crystal  symmetry  system  theory  remark  result  experiment
Ti2AlC(0001)/lanthanum oxychloride (001)  -  -  r2SCAN+rVV10  this method failed a lab check: work of separation  work of separation (WoS) 1.20 J/m²  -
trigonal Ba-Au-Bi compound Ba13Au14Bi14  P-3, no. 147  -  r2SCAN  -  net spin moment 0.00 μB/atom  -
hexagonal Zn-Zr compound ZnZr3  P63/mmc, no. 194  -  r2SCAN+SOC  -  theoretical electronic band gap 0.00 eV  -
trigonal Mg-Rh-Cu compound Mg3RhCu2  P-3m1, no. 164  -  r2SCAN  -  n(Rh 4d) per atom summed over filled states 9.0; occupied Rh 4d band centre relative to EF -2.10 eV; n(Cu 3d) per atom summed over filled states 9.9; occupied Cu 3d band centre relative to EF -3.17 eV  -
triclinic potassium rhodium neptunium oxide (K2RhNp3O12)  P1, no. 1  -  r2SCAN+U  -  distance to the convex hull 99 meV/atom; density 5.67 g cm⁻³  -
Hf4FePt  P4/mcc  (101) surface, 4.2 Å film  r2SCAN  -  average DOS within approximately ±0.2 eV of the Fermi level 1.102 states/eV per atom  -
orthorhombic Ca-Zn-In compound Ca6ZnIn5  Cmmm, no. 65  -  r2SCAN  -  average Bader charge of Ca 1.31 e; average Bader charge of Zn -1.12 e; average Bader charge of In -1.34 e  -
cubic Mg-Zr-Ni-Pt compound MgZrNiPt  F-43m, no. 216  -  r2SCAN  -  theoretical electronic band gap 0.00 eV  -
P63/mmc Lu(10-10) on I41/a BaAu2O4(100)  -  -  r2SCAN+rVV10  -  shortest interatomic distance across the interface 2.04 angstrom; dipole-induced potential shift at the interface -1.70 eV  -
orthorhombic ZnRb2I3Cl  Immm, no. 71  -  PBEsol  -  B0 16 GPa  -
cubic K2B6H6 (potassium hexahydro-closo-hexaborate)  Fm-3m, no. 225  positive charge carriers (holes)  r2SCAN with spin–orbit coupling  The holes are so heavy that they may hop rather than move in bands, which the calculation assumes  maximum PF/τ at room temperature 23 ×10¹⁰ W/(m K² s); maximum PF/τ at 600 K 25 ×10¹⁰ W/(m K² s); maximum PF/τ at 900 K 22 ×10¹⁰ W/(m K² s)  -
tetragonal Mn2LaSi2B (100) surface  P4/mmm, no. 123  terminated by a half layer of MnSi2 over LaMnB  r2SCAN  -  directionally averaged tensile surface stress 0.1 N/m  -
LiFeF4  Cmmm  +1.6% uniaxial strain along [100]  PBEsol  -  net spin moment 0.00 μB/atom  -
trigonal ZnHg3S2Se2  P3m1, no. 156  -0.5% strain applied along the [1-100] axis  r2SCAN  -  E_strain 0.053 meV/atom; σ_uniaxial (tensile > 0) -0.180 GPa  -
orthorhombic barium strontium zirconium oxide (BaSr2ZrO5)  Immm, no. 71  electrons as charge carriers  r2SCAN with spin–orbit coupling  -  maximum PF/τ at room temperature 6.5 ×10¹⁰ W/(m K² s); maximum PF/τ at 600 K 18 ×10¹⁰ W/(m K² s); maximum PF/τ at 900 K 31 ×10¹⁰ W/(m K² s)  -
monoclinic Mo2WS2Se4  Cm, no. 8  (001) in-plane biaxial strain of -2.4%  HSE06+D3  -  maximum first-shell Se–neighbour separation r_max 2.525 angstrom; lattice strain perpendicular to the (001) planes 1.666 %  -
interface between Pt5Ga3 and aluminum nitride (0001)  -  -  r2SCAN with HSE06 band edges  this method failed its lab check  electron Schottky barrier 3.21 eV; hole Schottky barrier 2.39 eV  -
trigonal Cu-Pt-Ni compound Cu3PtNi2  P3m1, no. 156  -  EAM (force field)  -  lowest zone-center optical phonon frequency (negative if imaginary) 44.18 1/cm  -
ZnBr2  P-3m1  -  PET-MAD-S 1.6+D3(BJ) (machine-learned potential)  -  E_f -1.16 eV/atom  ZnBr2 (I41/acd): formation enthalpy = -328.7 kJ/mol, or -1.136 eV/atom (298 K)
interface between lanthanum disilicide and gallium arsenide (110)  -  -  r2SCAN  -  interfacial energy 0.104 J/m²  -
Ru3Al4  R-3m  -  MS2  doubtful: it includes the strain energy of another functional's geometry  E_f -0.48 eV/atom  -
zero-dimensional perovskite SnCs4Br6  -  -  r2SCAN+rVV10  -  ratio of bulk modulus to shear modulus 1.81; longitudinal acoustic velocity 2.48 km s⁻¹; transverse acoustic velocity 1.40 km s⁻¹; Debye-averaged speed of sound 1.55 km s⁻¹; TD 134 K; glass limit of κ_lat 0.24 W/mK  -
orthorhombic PbB5O7F3  Cmc21, no. 36  T = 300 K  r2SCAN  -  phonon frequency below which 90% of the heat is carried 599 1/cm  -
orthorhombic iron cobalt boride (Fe5CoB2)  Pmmn, no. 59  -  r2SCAN  -  E_f -0.20 eV/atom  -
BaRh6Si4  P-6m2  -  r2SCAN  -  g(EF) 0.32 per eV per atom  -
tetragonal Ti-Ta-Ir compound TiTa3Ir4  P4/mmm, no. 123  -  r2SCAN  -  E_f -0.72 eV/atom  -
rhombohedral MgSb2Te4  R-3m, no. 166  -  r2SCAN with spin–orbit coupling  The undoped crystal's own electrons and holes change the coefficient by 10 μV/K or more up to 10¹⁸ per cm³ at 600 K and up to 10¹⁹ at 900 K, and the second set's often at heavier doping and lower temperature too. Those values, of which some even have their sign reversed, hang on the gap, and on giving electrons and holes the same relaxation time. r2SCAN usually makes a gap too narrow. HSE06 gives these bands a gap of 0.48 eV  Sa (undoped, 300 K) -287 μV K⁻¹; Sa (undoped, 600 K) -167 μV K⁻¹; Sa (undoped, 900 K) -140 μV K⁻¹; Sc (undoped, 300 K) 313 μV K⁻¹; Sc (undoped, 900 K) -165 μV K⁻¹  -
tetragonal strontium platinum arsenide (SrPt3As)  P4mm, no. 99  -  r2SCAN  -  single-crystal elastic constant C11 171 GPa; single-crystal elastic constant C12 84.2 GPa; single-crystal elastic constant C13 120 GPa; single-crystal elastic constant C33 226 GPa; single-crystal elastic constant C44 56.5 GPa; single-crystal elastic constant C66 35.2 GPa  -
orthorhombic Mo-Rh-Pt compound Mo2Rh5Pt  Amm2, no. 38  -  r2SCAN  -  single-crystal elastic constant C11 517 GPa; single-crystal elastic constant C12 201 GPa; single-crystal elastic constant C13 208 GPa; single-crystal elastic constant C22 477 GPa; single-crystal elastic constant C23 188 GPa; single-crystal elastic constant C33 469 GPa  -
orthorhombic Ba-Pd-Ag compound Ba4Pd3Ag  Pmm2, no. 25  -  r2SCAN  -  ε2 at 0.5 eV excluding the intraband (Drude) term 18; ε2 at 0.75 eV excluding the intraband (Drude) term 14; ε2 at 1 eV excluding the intraband (Drude) term 18; ε2 at 1.25 eV excluding the intraband (Drude) term 18; ε2 at 1.5 eV excluding the intraband (Drude) term 15; ε2 at 2 eV excluding the intraband (Drude) term 12  -
Mn3Pd  P63/mmc  -  r2SCAN  -  shear modulus G 54 GPa; modulus of elasticity 137 GPa  -
orthorhombic zirconium molybdenum silicide (ZrMoSi)  Pnma, no. 62  -  r2SCAN  -  hyperbolic window width ΔE 0.00 eV; C* (CIE L*C*h) 3; lightness in CIE L*a*b* colour space 78; CIELAB red–green component 0.00; b* 3; lowest of the three principal plasma energies 2.66 eV  -